Simulation summary

compound; space group; system; functional; remark; result
Ir2FeGa intermetallic; #225; -; DFT (r2SCAN); -; density of states at the Fermi level 0.52 per eV per atom
AgMnO2 (silver manganese oxide); #63; -; r²SCAN+U; -; electron effective mass 0.95 m_0
LaY3O6 (lanthanum yttrium oxide); #5; V(O) center, Wyckoff position 4c at (0.11, 0.4, 0.7); r²SCAN with HSE06 band edges; further charges may be stable; "ZPL position for hole capture by a center of charge +1 2.98 eV; reorganization energy for hole capture by the q = +1 defect 0.93 eV; ⟨ħω⟩ (h⁺ capture, initial q = +1) 49 meV; lower bound on the Huang–Rhys factor S for hole capture in charge state +1 19.1; classical activation energy for non-radiative capture of a hole by the defect with charge +1 1.12 eV; emission peak energy for radiative hole capture in charge state +1 2.04 eV"
Sc2Pd5Au5 intermetallic; #12; -; DFT (r2SCAN); -; "a 12.25 Å; b lattice parameter 3.964 Å; c-axis lattice parameter 9.120 Å"
Ba3Rh2Zn4 intermetallic; #12; -; DFT (r2SCAN); -; "abs. cross section per particle volume (small sphere in water, 400–700 nm) 20 μm²/μm³; abs. cross section per particle volume (small sphere in water, 700–1350 nm) 6.8 μm²/μm³"
film of In(101) on SrZnO2(001); -; -; r²SCAN+rVV10; -; "shortest interatomic distance across the interface 2.23 Å; interface dipole (ID) 0.99 eV"
ZrPd8 intermetallic; #139; -; DFT (r2SCAN); -; "position of the reflectivity dip 460 nm; R_min at the reflectivity dip 53 %"
Ti3OsIr intermetallic; #99; -; DFT (r2SCAN); -; bulk modulus 216 GPa
monolayer TiS3 on Nb(100); -; -; r²SCAN+rVV10 with HSE06 band edges; "the sheet didn't stay whole; this method failed a lab check: a barrier's change between two contacts, against spectra"; "n-type Schottky barrier -0.0594 eV; p-type Schottky barrier 1.17 eV"
Bi2Al4O9(100)/InSb(110) heterojunction; -; -; r²SCAN+rVV10 with HSE06 band edges; -; "ΔEv (Bi2Al4O9 relative to InSb) -1.29 eV; ΔEc (Bi2Al4O9 relative to InSb) 2.48 eV"
SrCa2Ga4 intermetallic; #71; biaxially strained by +1.2% in the (001) plane; hybrid DFT (HSE06); -; calculated VBM–CBM gap 0.00 eV
trisilver arsenide (Ag3As); #221; -; DFT (r2SCAN); -; "nearest-neighbour Ag–Ag distance 2.92 Å; distance between the nearest silver and arsenic atoms 2.92 Å"